Computed values

* BeCdGe2P4 (I-4): HSE06 with spin-orbit coupling where it matters, averaged at 300 K, over all directions HSE06 mean hole effective mass m<sub>h</sub>* 0.43 m_0